formula	space group	functional	remark	result
rhombohedral Mg4P2Te	R-3m, rhombohedral	HSE06 hybrid DFT	-	volume of the conventional unit cell (hexagonal axes) 446.0 Å³; number of atoms in the cell 21
cubic GaCe	Pm-3m, cubic	OFR2	-	volume of the conventional unit cell 47.69 Å³; number of atoms in the cell 2
monoclinic IrTe5	C2/m, monoclinic	DFT (PBEsol)	-	volume of the conventional unit cell 332.2 Å³; number of atoms in the cell 12
cubic Ag3Li	Pm-3m, cubic	vdW-DF-cx	-	volume of the conventional unit cell 65.09 Å³; number of formula units Z 1
cubic MoV2Ti	Fm-3m, cubic	LAK	-	volume of the conventional unit cell (16 atoms) 245.7 Å³
ilmenite sodium bismuthate	R-3, rhombohedral	vdW-DF2	-	volume of the conventional unit cell (hexagonal axes) 465.6 Å³; number of atoms in the cell 30
Zr3TiNb2Sb2	I4mm	PET-OMat-S (machine-learned potential)	-	volume of the conventional unit cell (16 atoms) 329.2 Å³
trigonal TaNb2CN2	P3m1, trigonal	PET-MAD-S 1.6 (machine-learned potential)	-	volume of the conventional unit cell (Z = 1) 66.67 Å³
monoclinic AlCoLiO4	C2/c, monoclinic	r²SCAN+U	-	volume of the conventional unit cell 253.1 Å³; number of formula units Z 4
monoclinic Al3HfC2N2	C2/m, monoclinic	DFT (PBEsol)	-	volume of the conventional unit cell (Z = 2) 162.8 Å³; volume per atom 10.17 Å³
α-cristobalite SiO2	P41212	DFT (PBE)	doubtful: the reference from which the result counts may be unsound	volume of the conventional unit cell (12 atoms) 170.0 Å³; volume per atom 14.17 Å³
Ta8V	I4/mmm	PET-OMat-S (machine-learned potential)	-	volume of the conventional unit cell (18 atoms) 320.3 Å³; volume per atom 17.80 Å³
orthorhombic Sn3AgSe4	Cmmm, orthorhombic	r²SCAN+rVV10	-	volume of the conventional unit cell 395.4 Å³; number of formula units Z 2; volume per atom 24.71 Å³
CoPtGa2O6	Pnnm	HSE06 hybrid DFT	-	volume of the conventional unit cell (Z = 2) 211.2 Å³
monoclinic Ba2KCsF6	P21/m, monoclinic	r2SCAN meta-GGA	-	volume of the conventional unit cell 428.6 Å³; number of atoms in the cell 20; volume per atom 21.43 Å³
high-temperature Ru2Ge3	-	r2SCAN meta-GGA	-	volume of the conventional unit cell (Z = 4) 305.2 Å³; volume per atom 15.26 Å³